When GaZrMoO6 [P42nm] is calculated with r2SCAN+U, the √⟨u²⟩ per Cartesian component for Ga at 298 K is 0.068 Å, the √⟨u²⟩ per Cartesian component for Zr at 298 K is 0.075 Å, the √⟨u²⟩ per Cartesian component for Mo at 298 K is 0.060 Å and the √⟨u²⟩ per Cartesian component for O at 298 K is 0.075 Å.